GaAl3P3As [P3m1]
functional: mBEEF
calculated direct band gap: 2.081 eV

gallium(III) nitride (GaN) [P6₃mc], diffusion of interstitial Ni, wurtzite, q = +2, unpaired electrons: 2
functional: r2SCAN meta-GGA
energy barrier for migration within the (0 0 1) plane: 1.50 eV
3D migration energy E_m (upper bound): 1.55 eV

AlTaO4 [I41md], O vacancy, site 8b at 0 0.2 0.25
functional: r²SCAN with HSE06 band edges
remark: further charges may be stable
(1+/2+) charge transition level above the VBM: 3.36 eV
(1+/2+) charge transition level below the CBM: 0.91 eV
(0/1+) charge transition level above the VBM: 3.94 eV
(0/1+) charge transition level below the CBM: 0.33 eV

strontium zincate (SrZnO₂) [Pna2₁]
functional: HSE06 hybrid DFT
high-frequency dielectric constant: 3.33
optical refractive index: 1.83
birefringence: 0.044
sub-bandgap reflectance: 0.085
electronic dipole polarizability: 6.55 Å³ per formula unit

Y₂Cr₄Si₃C₃ [C2/c]
functional: r2SCAN meta-GGA
largest sphere-integrated spin magnetic moment: 1.52 Bohr magnetons
energy by which the best altermagnetic configuration is favored over the best non-altermagnetic one: -74 meV per magnetic atom

BeZnS₂ [P3m1], -2% uniaxial strain parallel to [11̄00]
functional: WC
cell volume per atom: 16.6 Å3/atom

Rb₂Sb₂Se₃S [P1], interstitial H atom (Hᵢ)
functional: r²SCAN+rVV10 with HSE06 band edges
(1-/1+) charge transition level above the VBM: 1.20 eV
(1-/1+) charge transition level below the CBM: 0.95 eV

Y₃GaS₆ [Cmc2₁], at T = 300 K
functional: r2SCAN meta-GGA
a-axis lattice thermal conductivity: 3.7 W/mK
lattice contribution to the b-axis thermal conductivity: 2.7 W/mK
lattice thermal conductivity along the c axis: 4.0 W/mK